According to HSE06 + spin-orbit coupling, electron carriers in tetragonal Sr₄BiSbO (space group I4mm, #107) has a Seebeck coefficient at 900 K and a carrier concentration of 1e+18 cm⁻³ of -507 μV K⁻¹, a Seebeck coefficient at 900 K and a carrier concentration of 1e+19 cm⁻³ of -315 μV K⁻¹ and a Seebeck coefficient at 900 K and a carrier concentration of 1e+20 cm⁻³ of -155 μV K⁻¹. According to r²SCAN+rVV10, hexagonal Ca-Au-Bi compound CaAuBi (space group P6₃mc, #186) has a plasma energy of 1.35 eV, a Fermi-surface rms average of vF of 6.08 ×10⁵ m/s, a ρλ of 176 ×10⁻¹⁶ Ω m², a smallest principal plasma frequency of 0.96 eV, a maximum plasma frequency of 1.51 eV and a best-axis ρλ of 148 ×10⁻¹⁶ Ω m². According to r²SCAN+rVV10, a Va_{S}⁰ center in monoclinic titanium sulfide TiS₃ (space group P2₁/m, #11) (site 2e at 0.03 0.25 0.82, S-rich) has an E_f of 0.38 eV. According to DFT-r2SCAN, the (2 2 1) face of tetragonal Pr-Pt-Zn compound PrPt₂Zn₄ (space group P4₂/mnm, #136) has a specific surface energy of 1.23 J/m2. At the r²SCAN+rVV10 level, orthorhombic potassium europium zinc telluride KEuZnTe₃ (space group Cmcm, #63) shows a magnitude of e²qQ/h at the Eu site of 21.9 MHz, a maximum europium nuclear quadrupole resonance (NQR) frequency of 6.34 MHz, a principal EFG component Vzz at the Zn site of -2.57 ×10²¹ V/m², a Zn quadrupolar asymmetry parameter ηQ of 0.52, a magnitude of e²qQ/h at the Zn site of 7.58 MHz and a maximum zinc nuclear quadrupole resonance (NQR) frequency of 2.17 MHz. At the EAM (force field) level, TaW5 (space group C2/m) shows a softest optical mode frequency at q = 0 (negative if unstable) of 121.0 cm^-1. According to r²SCAN+rVV10, monoclinic indium selenide In₂Se₃ (space group Cc, #9) (at 300 K) has an ω at 50% κph accumulation of 27 cm^-1 and an ω at 90% κph accumulation of 66 cm^-1. As measured, BaTiO3 (P4mm) has a smallest direct gap of 3.05 eV (298 K, optical absorption). According to SCAN, BaTiO3 (space group P21/m) has a computed smallest valence-to-conduction band gap at the same k-point of 4.388 eV.